In2AlAs3 (#182) / PET-OMAD-S (machine-learned potential) / volume 21.5 Å³ per atom
Rb2B10O14(OH)4·H2O (#2) / r2SCAN shifted to the HSE06 gap / refractive index at long wavelengths 1.52 / electronic permittivity 2.31 / refractive index at 589 nm 1.53 / birefringence at long wavelengths 0.063 / birefringence at 589 nm 0.065 / Abbe number 85